Calculated properties

[r²SCAN+U, by a search for non-collinear orders] Mn3CrO6 (manganese chromium oxide) (space group Ia-3, No. 206): net moment μ_net with unconstrained spin directions = 0.00 μB per formula unit